With r²SCAN, we obtain for LaY2GaC [P4/mmm] a states at the Fermi level of 0.27 per eV per atom.